Computed values

| compound | system | method | remark | change in n-type Schottky barrier height (doped − undoped) [eV] |
|---|---|---|---|---|
| H in an interstitial position at the interface of a C54-phase TiSi₂(311) film with Si(111) | 1.3×10¹⁴ per cm² | HSE06 | an idealized interface; the same calculation in r2SCAN failed its lab check | -0.04 |
| NiGe(212)/Ge(001) interface with In substituted for Ge | 1.55×10¹⁴ per cm² | r2SCAN | the Fermi level reaches a band edge; an idealized interface; this method failed its lab check | 0.03 |
| WSi₂(110)/Si(111) interface with Ga substituted for Si | 0.49×10¹⁴ per cm² | r2SCAN | a nearly equal site gives another shift; an idealized interface; this method failed its lab check | 0.10 |
| N segregated on the Si site at the C49-TiSi₂(021)/Si(110) contact interface | 0.6×10¹⁴ per cm² | r2SCAN | another sort of site lies lower; an idealized interface; this method failed its lab check | -0.07 |
| ZrSi₂(010)/Si(001) interface with P substituted for Si | 1.69×10¹⁴ per cm² | HSE06 | an idealized interface; the same calculation in r2SCAN failed its lab check | -0.05 |
| HfSi₂(010)/Si(001) interface with As substituted for Si | 1.69×10¹⁴ per cm² | HSE06 | an idealized interface; the same calculation in r2SCAN failed its lab check | -0.07 |
| O_N at the TiN(111)/GaN(101̄0) interface | 0.76×10¹⁴ per cm² | r2SCAN | an idealized interface; this method failed its lab check on Si and Ge | -0.01 |